When the neutral In vacancy (next to 6 Ag and 2 In) in In3Ag8Sr3 (C2/m) (28-atom cell) is calculated with HISS, the electronic DOS in a window of about ±0.4 eV centered on the Fermi energy is 0.375 states/eV per atom.
When Ga2Cd2Sr (I4/mmm) is calculated with r2SCAN meta-GGA, the CIE L* is 77, the colour parameter a* is -4, the CIELAB b* (+ yellow, − blue) is -2 and the C* is 5.